First-principles data

Crystal	Space group	Functional	DOS at the Fermi level (SOC included) [per eV per atom]
PdTe2Se4	Cmmm	r²SCAN+rVV10	0.49
Ca2GaSn2	C2/m	DFT-r2SCAN	0.35
ScHf3As4	I4/mmm	DFT-r2SCAN	0.37
SrAu2In	R-3m	DFT-r2SCAN	0.43